DFT results

C2Re3Th (P6/mmm) was studied in DFT-r2SCAN, where its volume of the unit cell equals 81.24 Å³, its number of formula units Z equals 1 and its volume per atom equals 13.54 Å³. Within DFT (LDA), hcp Re (P6_3/mmc) is found to have a cell volume (2 atoms) of 28.66 Å³. N8SiTi5 (R-3m) was studied in DFT-PBE, where its volume of the unit cell (hexagonal axes) equals 445.0 Å³, its number of formula units Z equals 3 and its volume per atom equals 10.60 Å³. C5GeSi4Sn2 (Cm) was studied in PET-OMAD-S (machine-learned potential), where its unit cell volume equals 323.7 Å³, its number of atoms in the cell equals 24 and its volume per atom equals 13.49 Å³. AlFe8Sc3 (P3m1) was studied in DFT-r2SCAN, where its unit cell volume (Z = 1) equals 170.0 Å³. Within SevenNet-0 (machine-learned potential), H2Sr (Fm-3m) is found to have a unit cell volume of 200.2 Å³, a number of atoms in the cell of 12 and a volume per atom of 16.68 Å³. Within mBEEF, Co3MoSi5 (P3m1) is found to have a cell volume V (9 atoms) of 115.7 Å³ and a volume per atom of 12.86 Å³. Within DFT-r2SCAN, IrP6Rh (C2/m) is found to have a unit cell volume of 518.7 Å³ and a number of formula units Z of 4.